First-principles data

formula & symmetry & system & method & result \\
\hline
CaPtZnGe$_2$ & I-4m2, tetragonal & - & DFT-r2SCAN & abs(C$_Q$) for Zn 2.45 MHz; position of the highest-frequency peak in the zinc NQR spectrum 0.736 MHz; EFG tensor eigenvalue V$_{zz}$ for Ge 3.80 ×10²¹ V/m²; abs(C$_Q$) for Ge 18.0 MHz; position of the highest-frequency peak in the germanium NQR spectrum 2.98 MHz \\
AgInS$_2$ & R-3m, rhombohedral & - & DFT-r2SCAN & coefficient of thermal expansion (CTE) in the a direction at 300 K 14.0 ppm/°C; b-axis CTE at 300 K 14.0 ppm/°C; linear thermal expansion coefficient along the c axis at 300 K 35.0 ppm/°C \\
Pd9Ag2Sb & P4/mmm & - & DFT-r2SCAN & EFG tensor eigenvalue V$_{zz}$ for Ag 0.83 ×10²¹ V/m²; asymmetry parameter of the electric field gradient at Ag 0.00; EFG tensor eigenvalue V$_{zz}$ for Sb -3.97 ×10²¹ V/m²; asymmetry parameter of the electric field gradient at Sb 0.00; abs(C$_Q$) for Sb 52.1 MHz; position of the highest-frequency peak in the antimony NQR spectrum 15.6 MHz \\
ScSe2 & C2/m & - & DFT-r2SCAN & cell volume per atom 24.5 Å³ per atom \\
NbVMo6 & P4/mmm & - & DFT-r2SCAN & elastic modulus c$_{11}$ 385 GPa; elastic modulus c$_{12}$ 218 GPa; elastic modulus c$_{13}$ 152 GPa; elastic modulus c$_{33}$ 454 GPa; elastic modulus c$_{44}$ 86.2 GPa; elastic modulus c$_{66}$ 153 GPa \\
NiMnO$_2$F$_2$ & P2/c, monoclinic & - & r²SCAN+U & maximum phonon wavenumber 732 cm⁻¹; ω$_{LO}$,max at Γ 730 cm⁻¹; first moment of the normalized phonon density of states 369 cm⁻¹; Debye temp. (from avg. phonon frequency) 708 K; largest phonon band gap 47 cm⁻¹; zero-point vibrational energy 68.7 meV atom⁻¹ \\
La$_6$CP$_2$ & P2$_1$/c, monoclinic & - & r²SCAN+rVV10 & DOS-weighted average of E − E$_F$ over occupied P 3p states -2.83 eV \\
PdPt$_6$Sn$_4$ & P3m1, trigonal & - & AM05 & density of states within about 0.4 eV of the Fermi energy 0.411 states/eV per atom \\
PtIn$_6$Ga$_2$O$_8$ & Fm-3m, cubic & - & HSE06 with spin–orbit coupling & intrinsic Seebeck coefficient at 900 K -731 μV/K \\
WPd$_4$Cu & Pmmm, orthorhombic & - & DFT-r2SCAN & N(E$_F$) including spin-orbit coupling 0.52 per eV per atom \\
PdSe$_2$F$_2$ & P-1, triclinic & - & M06-HF & theoretical minimum direct energy gap 5.538 eV \\
Mg$_{0.625}$Cu$_{0.375}$WO$_4$ & P2/c, monoclinic & random alloy & DFT-r2SCAN & cell volume per atom 10.9 Å³ per atom \\